Simulation summary

| Crystal | Space group | Theory | Result |
|---|---|---|---|
| LaPd4Al | Cmmm | r2SCAN | imaginary part of the dielectric constant due to interband transitions at 3 eV 11; imaginary part of the dielectric constant due to interband transitions at 5 eV 6.3 |
| Zn10Rh2Y | Fmmm, #69 | r2SCAN | imaginary part of the dielectric constant due to interband transitions at 0.5 eV 123; imaginary part of the dielectric constant due to interband transitions at 0.75 eV 61; imaginary part of the dielectric constant due to interband transitions at 1 eV 46; imaginary part of the dielectric constant due to interband transitions at 1.25 eV 30; imaginary part of the dielectric constant due to interband transitions at 1.5 eV 20; imaginary part of the dielectric constant due to interband transitions at 2 eV 15 |
| Zn5Ni5Sr2 | Pmmm, #47 | r2SCAN | imaginary part of the dielectric constant due to interband transitions at 0.5 eV 59; imaginary part of the dielectric constant due to interband transitions at 0.75 eV 42; imaginary part of the dielectric constant due to interband transitions at 1 eV 37; imaginary part of the dielectric constant due to interband transitions at 1.25 eV 28; imaginary part of the dielectric constant due to interband transitions at 1.5 eV 20; imaginary part of the dielectric constant due to interband transitions at 2 eV 12 |
| GaCu2La2 | Cmmm, #65 | r2SCAN | imaginary part of the dielectric constant due to interband transitions at 0.5 eV 83; imaginary part of the dielectric constant due to interband transitions at 0.75 eV 68; imaginary part of the dielectric constant due to interband transitions at 1 eV 35; imaginary part of the dielectric constant due to interband transitions at 1.25 eV 23; imaginary part of the dielectric constant due to interband transitions at 1.5 eV 20; imaginary part of the dielectric constant due to interband transitions at 2 eV 19 |
| OsRuLa2P2O2 | P-4m2, #115 | r2SCAN | imaginary part of the dielectric constant due to interband transitions at 3 eV 8.5; imaginary part of the dielectric constant due to interband transitions at 5 eV 5.0 |
| Ga3Pt4RhLa2 | P-4m2, #115 | r2SCAN | imaginary part of the dielectric constant due to interband transitions at 0.5 eV 77; imaginary part of the dielectric constant due to interband transitions at 0.75 eV 47; imaginary part of the dielectric constant due to interband transitions at 1 eV 38; imaginary part of the dielectric constant due to interband transitions at 1.25 eV 30; imaginary part of the dielectric constant due to interband transitions at 1.5 eV 25; imaginary part of the dielectric constant due to interband transitions at 2 eV 19 |
| Sc4Pd2ZnAl | R-3m | r2SCAN | imaginary part of the dielectric constant due to interband transitions at 3 eV 8.8; imaginary part of the dielectric constant due to interband transitions at 5 eV 10 |
| GaAuSc | P-6m2, #187 | r2SCAN | imaginary part of the dielectric constant due to interband transitions at 3 eV 14; imaginary part of the dielectric constant due to interband transitions at 5 eV 10 |